crystal & space group & system & method & remark & result & measured \\
\hline
Ta2C & Pnma & - & r2SCAN & - & formation energy relative to the convex hull 10 meV per atom; cohesive energy 8.53 eV per atom; DOS(E$_{F}$) 0.18 per eV per atom; Sommerfeld parameter γ from the bare DOS at E$_{F}$ 1.26 mJ/(mol K²); D$_{calc}$ 15.02 g/cm^3; spin-orbit-corrected formation energy per atom -0.700 eV per atom & Ta2C (P-3m1): formation enthalpy = -210 kJ/mol (298.15 K); Ta2C (hexagonal): cohesive energy = 8.58 eV per atom (atomization energy from thermochemical data at 298 K), density = 15.1 g/cm³ (298 K) \\
Mn$_{3}$Pd$_{4}$Al & #139 & - & r2SCAN & - & formation energy relative to the convex hull 28 meV per atom; cohesive energy 4.32 eV per atom; DOS(E$_{F}$) 0.30 per eV per atom; Sommerfeld parameter γ from the bare DOS at E$_{F}$ 5.68 mJ/(mol K²); D$_{calc}$ 8.73 g/cm^3 & - \\
SrRh$_{6}$Sn$_{6}$ & #71 & - & r2SCAN & - & formation energy relative to the convex hull 38 meV per atom; cohesive energy 4.68 eV per atom; DOS(E$_{F}$) 0.30 per eV per atom; Sommerfeld parameter γ from the bare DOS at E$_{F}$ 9.2 mJ/(mol K²); D$_{calc}$ 9.70 g/cm^3; spin-orbit-corrected formation energy per atom -0.518 eV per atom & - \\
BiCuIrO$_{5}$ & #9 & - & r2SCAN & - & formation energy relative to the convex hull 98 meV per atom; cohesive energy 4.33 eV per atom; DOS(E$_{F}$) 0.15 per eV per atom; Sommerfeld parameter γ from the bare DOS at E$_{F}$ 2.88 mJ/(mol K²); D$_{calc}$ 8.61 g/cm^3; spin-orbit-corrected formation energy per atom -0.845 eV per atom & - \\
HfNb$_{2}$C$_{2}$ & #71 & - & PBEsol+DMFT at 600 K with a fixed double counting & - & spectral weight on magnetic ions normalised to the total at the poorer edge of the DMFT energy gap, assigned 0 if there is no gap or a broad band sets it 0.00 %; electronic heat capacity coefficient by DMFT 3.495 mJ/(mol K²) & - \\
NaLiNiH$_{4}$ & #107 & - & r2SCAN & - & formation energy relative to the convex hull 10 meV per atom; cohesive energy 2.67 eV per atom; DOS(E$_{F}$) 0.02 per eV per atom; Sommerfeld parameter γ from the bare DOS at E$_{F}$ 0.35 mJ/(mol K²); D$_{calc}$ 2.49 g/cm^3 & - \\
Hf$_{2}$VW$_{3}$ & #123 & - & PBEsol+DMFT & - & electronic specific heat coefficient C$_{el}$/T 19.410 mJ/(mol K²) & - \\
Y$_{4}$MgFe & #216 & double counting: fixed, bands: r2scan, kelvin: 600 & r2SCAN+DMFT at 600 K with a fixed double counting & - & spectral weight on magnetic ions normalised to the total at the poorer edge of the DMFT energy gap, assigned 0 if there is no gap or a broad band sets it 0.00 %; electronic heat capacity coefficient by DMFT 24.6 mJ/(mol K²) & - \\
La8Ni2Rh & C2/m & - & r2SCAN & - & formation energy relative to the convex hull 39 meV per atom; cohesive energy 4.46 eV per atom; DOS(E$_{F}$) 0.90 per eV per atom; Sommerfeld parameter γ from the bare DOS at E$_{F}$ 23.3 mJ/(mol K²); D$_{calc}$ 6.37 g/cm^3 & - \\
amorphous Al57Bi43 oxide & - & - & r2SCAN+rVV10 & a learned potential made the glass & vibrational entropy at 300 K 2.47 k_B per atom; zero-point vibrational energy (ZPVE) 72.6 meV per atom & - \\
Co$_{3}$GaSn$_{5}$ & #12 & - & r2SCAN & - & formation energy relative to the convex hull 123 meV per atom; cohesive energy 3.62 eV per atom; DOS(E$_{F}$) 0.23 per eV per atom; Sommerfeld parameter γ from the bare DOS at E$_{F}$ 4.86 mJ/(mol K²); D$_{calc}$ 7.53 g/cm^3; spin-orbit-corrected formation energy per atom 0.082 eV per atom & - \\
SrIrSiN & #129 & - & r2SCAN & - & formation energy relative to the convex hull 0.0 meV per atom; cohesive energy 5.76 eV per atom; DOS(E$_{F}$) 0.10 per eV per atom; Sommerfeld parameter γ from the bare DOS at E$_{F}$ 0.92 mJ/(mol K²); D$_{calc}$ 7.89 g/cm^3; spin-orbit-corrected formation energy per atom -1.154 eV per atom & - \\
Mg$_{2}$Pd$_{5}$Bi & #139 & - & r2SCAN & - & formation energy relative to the convex hull 56 meV per atom; cohesive energy 3.75 eV per atom; DOS(E$_{F}$) 0.36 per eV per atom; Sommerfeld parameter γ from the bare DOS at E$_{F}$ 6.80 mJ/(mol K²); D$_{calc}$ 9.97 g/cm^3; spin-orbit-corrected formation energy per atom -0.444 eV per atom & - \\
CaTiF$_{5}$ & #15 & - & r2SCAN+U & - & heat capacity at constant volume (50 K) 30.8 J/(mol K); heat capacity at constant volume (100 K) 75.6 J/(mol K); heat capacity at constant volume (200 K) 126.0 J/(mol K); heat capacity at constant volume (298 K) 147.7 J/(mol K); heat capacity at constant volume (600 K) 166.6 J/(mol K); heat capacity at constant volume (1000 K) 171.5 J/(mol K) & - \\
TaV$_{2}$N$_{3}$ & #155 & - & PET-OMAD-S (machine-learned potential) & - & absolute entropy at 298.15 K 82.86 J/(mol K) & - \\
MgHf$_{2}$Sn & #123 & - & r2SCAN & - & lowest zone-center optical phonon frequency (negative if imaginary) 123.8 1/cm; mean linear expansion coefficient α at 300 K 9.748 ppm/°C; average Grüneisen parameter at 300 K 1.508; isobaric heat capacity at 300 K 98.28 J/(mol K); absolute entropy at 298.15 K 150.40 J/(mol K) & - \\
terbium disulfide (TbS2) & #14 & - & r2SCAN & - & S$_{vib}$(50 K) 9.0 J/(mol K); S$_{vib}$(100 K) 29.1 J/(mol K); S$_{vib}$(200 K) 65.7 J/(mol K); S$_{vib}$(298 K) 92.1 J/(mol K); S$_{vib}$(600 K) 141.9 J/(mol K); S$_{vib}$(1000 K) 179.7 J/(mol K) & - \\
LaMnO3 & Pnma & - & r2SCAN+U & - & formation energy relative to the convex hull 0.0 meV per atom; DOS(E$_{F}$) 0.09 per eV per atom; Sommerfeld parameter γ from the bare DOS at E$_{F}$ 1.10 mJ/(mol K²); D$_{calc}$ 6.62 g/cm^3 & density = 6600 kg/m³ (298 K, from lattice constants) \\
ZrCuGa & #194 & - & r2SCAN & - & formation energy relative to the convex hull 25 meV per atom; cohesive energy 4.63 eV per atom; DOS(E$_{F}$) 0.74 per eV per atom; Sommerfeld parameter γ from the bare DOS at E$_{F}$ 5.25 mJ/(mol K²); D$_{calc}$ 7.54 g/cm^3 & - \\
NiPd$_{4}$CuGa$_{2}$ & #123 & - & r2SCAN & - & formation energy relative to the convex hull 53 meV per atom; cohesive energy 4.26 eV per atom; DOS(E$_{F}$) 0.46 per eV per atom; Sommerfeld parameter γ from the bare DOS at E$_{F}$ 8.64 mJ/(mol K²); D$_{calc}$ 10.5 g/cm^3 & - \\
C15 LaFe2 & Fd-3m & - & PBEsol+DMFT & - & electronic specific heat coefficient C$_{el}$/T 80.85 mJ/(mol K²) & - \\
Y4GeSbSe2 & P2/m & - & r2SCAN+rVV10 & - & formation energy relative to the convex hull 35 meV per atom; cohesive energy 5.40 eV per atom; DOS(E$_{F}$) 0.23 per eV per atom; Sommerfeld parameter γ from the bare DOS at E$_{F}$ 4.24 mJ/(mol K²); D$_{calc}$ 5.71 g/cm^3; spin-orbit-corrected formation energy per atom -1.698 eV per atom & - \\
Zr$_{2}$MoSi$_{2}$ & #127 & - & PBEsol+DMFT & - & electronic specific heat coefficient C$_{el}$/T 3.880 mJ/(mol K²) & - \\
Ni$_{3}$Ga$_{7}$ with Cu substituted for 2 of the 6 Ni atoms and Bi for 7 of the 14 Ga atoms & - & - & r2SCAN & it fails the test of stability & relative formation volume -6.35 %; heat of formation 0.00958 eV/atom; formation energy relative to competing phases 0.24 eV/atom & - \\